Calculated properties

We ran r2SCAN+rVV10 on SrSb2O4 [C2/m, no. 12] (T = 600 K) and found that its cubic forces at classical thermal displacements percent of harmonic is 22, its four phonon percent of heat carrying phonons scattering is 13 and its tunnelling percent of conductivity is 20.
When Sr2GeO4 [Fddd, no. 70] (T = 600 K) is calculated with DFT (r2SCAN), the cubic forces at classical thermal displacements percent of harmonic is 24, the four phonon percent of heat carrying phonons scattering is 11 and the tunnelling percent of conductivity is 17.
When CaMg2Ti2O7 [Cmc21, no. 36] (T = 300 K) is calculated with DFT (r2SCAN), the cubic forces at classical thermal displacements percent of harmonic is 14, the four phonon percent of heat carrying phonons scattering is 9 and the tunnelling percent of conductivity is 26.
When Sr2SiSe2S2 [P21/m, no. 11] (T = 300 K) is calculated with r2SCAN+rVV10, the cubic forces at classical thermal displacements percent of harmonic is 18, the four phonon percent of heat carrying phonons scattering is 23 and the tunnelling percent of conductivity is 16.
When L12 TaIr3 (T = 300 K) is calculated with DFT (r2SCAN), the cubic forces at classical thermal displacements percent of harmonic is 12, the four phonon percent of heat carrying phonons scattering is 28 and the tunnelling percent of conductivity is 0.00.
We ran r2SCAN+U on SrZnNi(PO4)2 [P-1] (at 300 K) and found that its cubic forces at classical thermal displacements percent of harmonic is 14, its four phonon percent of heat carrying phonons scattering is 10 and its tunnelling percent of conductivity is 12.
When normal spinel Mg2SnO4 (T = 600 K) is calculated with DFT (r2SCAN), the cubic forces at classical thermal displacements percent of harmonic is 24, the four phonon percent of heat carrying phonons scattering is 7 and the tunnelling percent of conductivity is 9.
We ran DFT (r2SCAN) on fergusonite LaNbO4 (T = 300 K) and found that its cubic forces at classical thermal displacements percent of harmonic is 15, its four phonon percent of heat carrying phonons scattering is 21 and its tunnelling percent of conductivity is 16.
We ran DFT (r2SCAN) on Gd7O12 [R-3, no. 148] (T = 300 K) and found that its cubic forces at classical thermal displacements percent of harmonic is 20, its four phonon percent of heat carrying phonons scattering is 3 and its tunnelling percent of conductivity is 14.
When CaMg4S5 [C2/m, no. 12] (T = 600 K) is calculated with DFT (r2SCAN), the cubic forces at classical thermal displacements percent of harmonic is 25, the four phonon percent of heat carrying phonons scattering is 23 and the tunnelling percent of conductivity is 24.
We ran r2SCAN+rVV10 on Ba3FeUS6 [R-3c, no. 167] (T = 600 K) and found that its cubic forces at classical thermal displacements percent of harmonic is 27, its four phonon percent of heat carrying phonons scattering is 8 and its tunnelling percent of conductivity is 27.
We ran r2SCAN+rVV10 on Ge2SeS [R3m, no. 160] (T = 300 K) and found that its cubic forces at classical thermal displacements percent of harmonic is 17, its four phonon percent of heat carrying phonons scattering is 16 and its tunnelling percent of conductivity is 6.
We ran r2SCAN+U on NiPtO4 [Cmmm, no. 65] (T = 300 K) and found that its cubic forces at classical thermal displacements percent of harmonic is 13, its four phonon percent of heat carrying phonons scattering is 5 and its tunnelling percent of conductivity is 0.00.
When AgAlGeO4 [I-4, no. 82] (T = 300 K) is calculated with DFT (r2SCAN), the cubic forces at classical thermal displacements percent of harmonic is 16, the four phonon percent of heat carrying phonons scattering is 13 and the tunnelling percent of conductivity is 7.
We ran r2SCAN+rVV10 on PdO2 [R-3m, no. 166] (T = 300 K) and found that its cubic forces at classical thermal displacements percent of harmonic is 12, its four phonon percent of heat carrying phonons scattering is 6 and its tunnelling percent of conductivity is 0.00.
When YBiMg2O6 [R3] (at 300 K) is calculated with DFT (r2SCAN), the cubic forces at classical thermal displacements percent of harmonic is 15, the four phonon percent of heat carrying phonons scattering is 3 and the tunnelling percent of conductivity is 3.